First-principles data

Hf<sub>3</sub>Zn<sub>7</sub>Al<sub>2</sub> [R-3m, #166] by DFT-r2SCAN => N_5d(E<sub>F</sub>) of Hf in states/(eV·Hf atom) 0.97, N_3d(E<sub>F</sub>) of Zn in states/(eV·Zn atom) 0.014, N_3p(E<sub>F</sub>) of Al in states/(eV·Al atom) 0.24
CaMg<sub>4</sub>Ir [Pmma, #51] by DFT-r2SCAN => N_3d(E<sub>F</sub>) of Ca in states/(eV·Ca atom) 0.59, N_5d(E<sub>F</sub>) of Ir in states/(eV·Ir atom) 0.40